Simulation summary

According to DFT-r2SCAN, the Y-Ni-Pb compound YNi₄Pb (F-43m, No. 216) has a conventional cell volume of 352.8 Å³ and a number of formula units Z of 4.

According to r2SCAN+D3(BJ), AgGaS2 (R3m) has a conventional cell volume (hexagonal axes, 12 atoms) of 224.5 Å³.

According to LAK, NaAgCl2 (R-3m) has a cell volume (hexagonal axes) of 267.2 Å³, a number of formula units Z of 3 and a volume per atom of 22.27 Å³.

According to DFT-HSE06, Sc(OCN)(OH)2 (Ima2) has a volume of the unit cell of 425.6 Å³ and a number of formula units Z of 4.

According to MACE-MPA-0 (machine-learned potential), the Ca-Hf-Pt compound CaHf₂Pt₃ (P4/mmm, No. 123) has a unit cell volume (Z = 1) of 119.8 Å³.

According to DFT-PBEsol, ThNi (Pnma) has a unit cell volume of 327.9 Å³ and a number of atoms in the cell of 16.

According to DFT-r2SCAN, the Ti-Pd-Au compound Ti₂Pd₃Au₆ (C2/m, No. 12) has a unit cell volume (Z = 2) of 357.1 Å³.

At the rev-vdW-DF2 level, InBN₂ (P-6m2, No. 187) shows a unit cell volume of 60.94 Å³ and a number of formula units Z of 1.